| formula | space group | system | functional | remark | result |
|---|---|---|---|---|---|
| ScNi5 | P6/mmm | - | r²SCAN | - | main Raman peak position 179 1/cm |
| SrCa2Zn6 | P6/mmm, #191 | - | r²SCAN | - | reflectivity for light of wavelength 450 nm 67 %; reflectivity for light of wavelength 550 nm 66 %; reflectivity for light of wavelength 633 nm 74 %; reflectivity for light of wavelength 650 nm 78 % |
| YPSe4 | P-1, #2 | - | MACE-MPA-0+D3(BJ) (machine-learned potential) | without LO-TO splitting | ω_max(Γ) 428 1/cm |
| VFe3Ni12 | P4/mmm, #123 | - | r²SCAN | - | 3d-projected local density of states at the Fermi level per eV per vanadium atom 0.68; 3d-projected local density of states at the Fermi level per eV per iron atom 0.29; 3d-projected local density of states at the Fermi level per eV per nickel atom 0.57 |
| W2OF8 | P1 | - | r2SCAN+U+rVV10 | - | W-projected mean phonon frequency 182 1/cm; O-projected mean phonon frequency 473 1/cm; F-projected mean phonon frequency 330 1/cm |
| RuPtGa2 | P4/mmm, #123 | - | r²SCAN | - | K0 214 GPa |
| Ta4B3P | R-3m | - | PET-MAD-S 1.6 (machine-learned potential) | - | lowest ω_opt(Γ) (< 0 if imaginary) 85.48 1/cm |
| PtFeO2 | R-3m | (11-20) surface, 4.2 Å film | PBEsol+DMFT | - | maximum dynamically screened moment of a d shell in the paramagnetic state 4.718 Bohr magnetons; highest instantaneous on-site magnetic moment of the d electrons 4.747 Bohr magnetons |
| MgNbB4 | Immm, #71 | spin-orbit: if heavy | anisotropic Eliashberg theory in r2SCAN | - | superconducting transition temperature from anisotropic Eliashberg theory in r2SCAN, including any correction for spin-orbit coupling 0.0 K |
| Fm-3m GeTe(110) on I-42d CuAlS2(110) | - | - | r2SCAN+rVV10 with HSE06 band edges | - | valence band step from CuAlS2 to GeTe 1.24 eV; conduction band step from CuAlS2 to GeTe -1.61 eV |
| C14H28CoN2O12 | P-1, #2 | - | r2SCAN+U+rVV10 shifted to the HSE06 gap | - | zero-frequency electronic refractive index 1.68; electronic dielectric constant 2.83; real refractive index (589 nm) 1.72; zero-frequency electronic birefringence Δn(0) 0.327; double refraction for 589 nm light 0.388; Abbe's number 19 |
| Sr2RuIrIn4 | Amm2 | - | r²SCAN | - | imaginary part of the dielectric constant due to interband transitions at 0.5 eV 58; imaginary part of the dielectric constant due to interband transitions at 0.75 eV 33; imaginary part of the dielectric constant due to interband transitions at 1 eV 27; imaginary part of the dielectric constant due to interband transitions at 1.25 eV 24; imaginary part of the dielectric constant due to interband transitions at 1.5 eV 19; imaginary part of the dielectric constant due to interband transitions at 2 eV 14 |